Simulation summary

Cs4CrCl6 in P4/mnc / r2SCAN+U+rVV10 / enthalpy of formation -2.01 eV atom⁻¹
cubic Fe3Ir in Fm-3m, No. 225 / r2SCAN / net magnetic moment μ 2.40 μB/atom